DFT results

| Crystal | Symmetry | Functional | Temperature coefficient of resistivity at room temperature [% per K] | Electrical resistivity at 77 K [μΩ cm] | ρ_wire (8 nm, 300 K, best of three axes) [μΩ cm] | Current-weighted carrier mean free path ℓ (300 K) [nm] | Drude momentum relaxation time at room temperature [fs] | κ_el at room temperature from the Wiedemann–Franz relation [W/m·K] |
|---|---|---|---|---|---|---|---|---|
| orthorhombic Al3Ni5 | Cmmm | r²SCAN | 0.38 | 1.5 | 23 | 11 | 23 | 59 |
| trigonal Ag3O | P-31m | r²SCAN | 0.38 | 8.4 | 110 | 14 | 28 | 13 |
| rock-salt tin arsenide | Fm-3m | r²SCAN | 0.35 | 1.7 | 16 | 10 | 6.7 | 78 |